{"formula": "IrAgCu2Al4", "sg": "P3m1, no. 156", "case": "+1.6% uniaxial strain along [0001]", "xc": "GGA-PBEsol", "near-Fermi-level density of states (DOS, window half-width ≈ 0.2 eV) [states/eV per atom]": 0.234, "elastic strain energy [meV atom⁻¹]": 2.630, "uniaxial stress σ (positive in tension) [GPa]": 3.265}